With r2SCAN with the coupling to phonons, we obtain for CsNi2P2 [I4/mmm] a Sommerfeld constant γ from r2SCAN of 7.60 mJ/(mol K²).
Calculations on Pd5Te [C2/m, monoclinic] with r2SCAN with the coupling to phonons yield a Sommerfeld constant γ from r2SCAN of 9.65 mJ/(mol K²).
With r2SCAN with the coupling to phonons, we obtain for Ti2TaS6 [P-31m, trigonal] a Sommerfeld constant γ from r2SCAN of 12.89 mJ/(mol K²).
Calculations on Ti6N5 [C2/m, monoclinic] with r2SCAN with the coupling to phonons yield a Sommerfeld constant γ from r2SCAN of 18.76 mJ/(mol K²).
Calculations on HfWSi [Pnma] with r2SCAN with the coupling to phonons yield a Sommerfeld constant γ from r2SCAN of 3.43 mJ/(mol K²).
With r2SCAN with the coupling to phonons, we obtain for Zr2Ta3C4O [R-3m, rhombohedral] a Sommerfeld constant γ from r2SCAN of 16.85 mJ/(mol K²).
With r2SCAN with the coupling to phonons, we obtain for Y3As2Te [P-3m1, trigonal] a Sommerfeld constant γ from r2SCAN of 3.81 mJ/(mol K²).